[PBEsol] Co6Pd (space group I4/mmm, tetragonal): ΔE_f = 0.05 eV per atom
[r²SCAN] Ti2Fe2Cu2GaAl (space group P-4m2, tetragonal): ΔE_f = -0.26 eV per atom
[HSE06] Pb6GeSi5 (space group P3m1, trigonal) (remark: doubtful: it includes the strain energy of another functional's geometry): ΔE_f = 0.41 eV per atom
[rev-vdW-DF2] AuSi6F5 (space group Cmcm, orthorhombic): ΔE_f = -0.98 eV per atom